Q: What does hybrid DFT (HSE06) give for Mg2BiN (R-3m)?
A: The calculated Eg (with SOC) is 0.00 eV.

Task: estimate the r2SCAN+rVV10 result for La3SbTe2 (C2/c).
Answer: mean Bader charge on lanthanum atoms 1.53 e, mean Bader charge on antimony atoms -1.74 e and mean Bader charge on tellurium atoms -1.43 e

Q: What does DFT (r2SCAN) give for MgCu4ZnGa2 (P4/mmm)?
A: The Drude plasma energy ħΩ_p is 7.89 eV, the √⟨v_F²⟩ is 12.9 ×10⁵ m/s, the ρ·λ is 10.4 ×10⁻¹⁶ Ω m², the lowest plasma frequency ωp is 7.44 eV, the highest plasma frequency ωp in any direction is 8.11 eV and the resistivity × MFP along the best axis is 9.82 ×10⁻¹⁶ Ω m².

Task: estimate the DFT (r2SCAN) result for Mg2SeS3 (Pm).
Answer: ρ 2.867 g/cm3, mean distance to the closest neighbouring atom 2.294 Å, lattice constant a 5.207 Å, lattice parameter b 4.007 Å, unit-cell edge length c 6.562 Å and cell angle beta (conventional cell) 108.8 deg

Q: What does r2SCAN+rVV10 give for (ZrO2)0.624(La2O3)0.156(TiO2)0.22 glass (remark: a learned potential made the glass)?
A: The harmonic specific heat at 500 K is 0.512 J/g·K and the harmonic specific heat at 600 K is 0.527 J/g·K.

Task: estimate the r2SCAN+rVV10 result for a SrNb4O6(001) (P4/mmm)/KNdTe2(10-14) (R-3m) junction (remark: this method failed a lab check: work of separation).
Answer: work of separation 0.748 J/m2

Q: What does DFT (r2SCAN) give for BaCaPd8B2 (P6/mmm)?
A: The mean Bader charge on barium atoms is 1.26 e, the mean Bader charge on calcium atoms is 1.44 e, the mean Bader charge on palladium atoms is -0.38 e and the mean Bader charge on boron atoms is 0.16 e.

Q: What does DFT (r2SCAN) give for BaPt2 (P6/mmm)?
A: The minimum Pt–Pt interatomic distance is 2.55 Å and the nearest-neighbour Ba–Pt distance is 3.43 Å.

Q: What does DFT (r2SCAN) give for PbNpBO6 (C2)?
A: The conduction-band density-of-states effective mass is 31 m0, the Nc at room temperature is 4.2e+21 per cm³, the energy of the next conduction band above the lowest one is 0.19 eV, the effective mass of a hole (m*h) is 1.0 m0, the mh* (DOS) is 1.5 m0 and the effective density of states for holes at room temperature is 4.5e+19 per cm³.

Task: estimate the hybrid DFT (HSE06) result for Ca5ZnO6 (C2).
Answer: calculated Eg (direct) 4.98 eV

Q: What does r2SCAN+rVV10 give for P-3m1 Mg(OH)2(0001) on Fm-3m Al(111) (remark: an idealized interface; this method failed its lab check)?
A: The high-frequency (clamped-ion) inverse interface capacitance is 5.0 m²/F and the clamped-ion EOT penalty is 1.7 Å.

Q: What does PET-OMat-S (machine-learned potential) give for IrPt2Cu (Pmmm)?
A: The average volume per atom is 14.5 A^3/atom.